Simulation summary

When PdSbSe (space group P2₁3) is calculated with r2SCAN meta-GGA, the superconducting temperature at other mu star (0.10) is 0.88 K and the superconducting temperature at other mu star (0.16) is 0.15 K.
We ran r2SCAN meta-GGA on PdRhYGe₂ (space group I4̄m2) and found that its bulk modulus is 133 GPa.
We ran r2SCAN+rVV10 on Tl2PbHfCl8 (space group P2/m) and found that its nearest neighbours (Hf–Cl) is 2.42 Å, its nearest neighbours (Pb–Cl) is 2.82 Å and its nearest neighbours (Tl–Cl) is 3.00 Å.
We ran r2SCAN+rVV10 on Fd3̄m lanthanum zirconate (110)/Pm3̄m ruthenium aluminide (110) (remark: this method missed its lab check) and found that its static permittivity of the film along the normal is 28.1.
When C₁₂H₁₂Br₂CdN₂ (space group C2/c) is calculated with r2SCAN+rVV10, the field gradient Vzz (Br) is -13.8 ×10²¹ V/m², the field gradient's asymmetry (Br) is 0.62, the quadrupole coupling size (Br) is 103 MHz and the highest NQR line (Br) is 54.6 MHz.
We ran DFT (PBEsol) on HfMgN₂ (space group R3̄m) and found that its lowest optical phonon at the zone centre (negative if imaginary) is 160.9 cm⁻¹.
When UCeBaS₆ (space group P3̄1c) is calculated with r2SCAN+rVV10, the formation energy is -1.75 eV/atom.
We ran r2SCAN meta-GGA on WTa (space group Fd3̄m) and found that its superconducting temperature at other mu star (0.10) is 0.65 K and its superconducting temperature at other mu star (0.16) is 0.00 K.
We ran HSE06 hybrid DFT on the Ga-N pair (Ga(Al)–Nᵢ) in 2H-aluminum nitride and found that its binding energy (positive if they attract) (Ga_Al(0) + N_i(+3) → Ga_Al–N_i(+3)) is 0.29 eV, its binding energy (positive if they attract) (Ga_Al(0) + N_i(+2) → Ga_Al–N_i(+2)) is 0.18 eV, its binding energy (positive if they attract) (Ga_Al(0) + N_i(+1) → Ga_Al–N_i(+1)) is -0.01 eV, its binding energy (positive if they attract) (Ga_Al(0) + N_i(0) → Ga_Al–N_i(0)) is -0.08 eV, its binding energy (positive if they attract) (Ga_Al(0) + N_i(-1) → Ga_Al–N_i(-1)) is -0.06 eV and its binding energy (positive if they attract) (Ga_Al(0) + N_i(-3) → Ga_Al–N_i(-3)) is 0.01 eV.
We ran r2SCAN+D3(BJ) on LaH2I (space group R-3m) (+4.5% shear strain between [11-20] and [1-100]) (remark: without LO-TO splitting) and found that its highest zone-center phonon frequency is 1070 cm-1.
We ran r2SCAN meta-GGA on SnY₂BaSe₆ (space group C2/m) and found that its net magnetic moment is 0.00 μB/atom.
When Al₄IrNpSi₂ (space group P4/mmm) is calculated with r2SCAN meta-GGA, the plasma frequency is 2.75 eV, the rms Fermi velocity is 4.28 ×10⁵ m/s, the resistivity times mean free path is 30.1 ×10⁻¹⁶ Ω m², the lowest plasma frequency is 2.35 eV, the highest plasma frequency is 2.94 eV and the resistivity times mean free path along best axis is 26.7 ×10⁻¹⁶ Ω m².
When ZrScY (space group C2/m) is calculated with r2SCAN meta-GGA, the net magnetic moment is 0.00 μB/atom.
When Y₂Si₂O₇ (yttrium disilicate) (space group P2₁/m) (at T = 600 K) is calculated with r2SCAN meta-GGA, the lattice thermal conductivity (a) is 3.6 W/(m K), the lattice thermal conductivity (b) is 4.1 W/(m K) and the lattice thermal conductivity (c) is 3.8 W/(m K).
We ran r2SCAN+rVV10 with HSE06 band edges on the Pm3̄m TiRu(100)/R3̄m CaGa₂As₂(112̄0) interface (remark: this method failed a lab check: a barrier's change between two metals on one substrate) and found that its electron barrier is 0.885 eV and its hole barrier is -0.482 eV.
When a (101)-oriented surface of Ru₂CeP₂ (space group I4/mmm) (P-terminated, with Ru beneath) is calculated with r2SCAN meta-GGA, the moment within spheres of topmost atoms (Ce) is 0.88 μB.